Simulation summary

r2SCAN+rVV10 predicts that triclinic C14H28CoN2O16P4 [No. 2] has a bulk modulus B of 18 GPa.
r2SCAN+U+rVV10 predicts that RbTlCo2Br8 [P-1] has a Bader partial charge averaged over Rb sites of 0.88 e, a Bader partial charge averaged over Tl sites of 0.74 e, a Bader partial charge averaged over Co sites of 1.16 e and a Bader partial charge averaged over Br sites of -0.49 e.
HSE06 gives Al substituting for Si in Hf2IrSi2 [C2/m] (1 in 12) a ΔE_sub of 0.6 eV.
PBEsol, with HSE06's band energies gives tetragonal TaAu2CuTe4 [No. 111] (carriers: holes) a relative contribution of acoustic modes to the resistivity of holes, to the nearest 5% of 15 % and a density of states effective mass m*d of holes from HSE06 bands of 0.38 m_0.
r2SCAN predicts that tetragonal FeCrV2 [No. 123] has a mean atoms-in-molecules (AIM) basin volume for V of 11.1 Å^3, a mean atoms-in-molecules (AIM) basin volume for Cr of 13.7 Å^3 and a mean atoms-in-molecules (AIM) basin volume for Fe of 14.9 Å^3.
PBEsol predicts that SrSc2ZrO6 [P-3m1] has a static dielectric constant κ of 20.
r2SCAN+rVV10 predicts that double-layer Bi (remark: this method failed a lab check: normal stiffness) has a layer-breathing force constant per unit area (Kz) of 59.6 GPa/nm.
r2SCAN gives tetragonal Pt2Rh4Zr2B [No. 139] an interband imaginary permittivity ε″ at 3 eV of 28 and an interband imaginary permittivity ε″ at 5 eV of 10.
r2SCAN gives cubic ZnRh2Mg [No. 225] a C11 of 226 GPa, a C12 of 127 GPa and a C44 of 94.6 GPa.
r2SCAN predicts that ZrVNi [Imma] has a magnetization M of 0.2 μB per atom.
HSE06 + SOC gives hole-type charge carriers in rhombohedral CdHgS2 [No. 160] a maximum power factor per unit relaxation time (PF/τ) at 300 K of 13 ×10¹⁰ W/(m K² s), a maximum power factor per unit relaxation time (PF/τ) at 600 K of 37 ×10¹⁰ W/(m K² s) and a maximum power factor per unit relaxation time (PF/τ) at 900 K of 65 ×10¹⁰ W/(m K² s).
r2SCAN predicts that monoclinic SrK3F5 [No. 11] has an E_f of -3.3 eV per atom.
r2SCAN gives rhombohedral Sn5Nb6La [No. 166] a C11 of 233 GPa, a C12 of 89.5 GPa, a C13 of 65.2 GPa, a C33 of 268 GPa and a C44 of 59.2 GPa.
HSE06 predicts that tetragonal MgRb2GeTe4 [No. 121] (+1.6% (100) biaxial strain) has a computed Eg (direct) of 1.749 eV.
HSE06 + SOC predicts that electrons as charge carriers in tetragonal BiAgCaF6 [No. 102] (remark: The electrons are so heavy that they may hop rather than move in bands, which the calculation assumes) has a thermoelectric power (TEP) at 900 K with doping of 1e+18 per cubic centimetre of -810 uV/K, a thermoelectric power (TEP) at 900 K with doping of 1e+19 per cubic centimetre of -612 uV/K, a thermoelectric power (TEP) at 900 K with doping of 1e+20 per cubic centimetre of -413 uV/K and a thermoelectric power (TEP) at 900 K with doping of 1e+21 per cubic centimetre of -210 uV/K.
r2SCAN gives monoclinic PdTe5 [No. 10] a G of 18 GPa and a Young's modulus of 46 GPa.
r2SCAN gives hexagonal AlCu3 [No. 194] a plasma frequency along the a axis of 7.7 eV and an ωp (E ∥ c) of 9.2 eV.
r2SCAN+rVV10 predicts that Fm-3m Cu(111) on Pnna BiTaO4(110) (remark: this method failed a lab check: work of separation) has a work of interfacial separation of 1.03 J/m².
r2SCAN+rVV10 predicts that the D03 W3Ta(110) surface has a surface formation energy of 3.8 J/m².
r2SCAN predicts that hexagonal AlZn3Sc2 [No. 194] has an interband imaginary permittivity ε″ at 3 eV of 9.0 and an interband imaginary permittivity ε″ at 5 eV of 13.
HSE06 predicts that tetragonal BiEu2H [No. 129] has a computed band gap of 0.3 eV.
r2SCAN+U predicts that orthorhombic FeMgF4 [No. 65] has a mean local plus induced spin moment per Fe atom of 4 μ_B.
r2SCAN+rVV10 with HSE06 band edges predicts that chlorine at the sulfur position in rhombohedral DyRbS2 [No. 166] (Δμ at the growth limit of lowest defect ΔHf) has a charge-state +1 formation energy (EF at the VB maximum) of -1.93 eV and a charge-state 0 formation energy (EF at the VB maximum) of 1.21 eV.
r2SCAN predicts that tetragonal AlWRu2 [No. 123] has a real part of the relative permittivity at 633 nm of 6.6 and a dielectric loss factor ε″ at 633 nm wavelength of 28.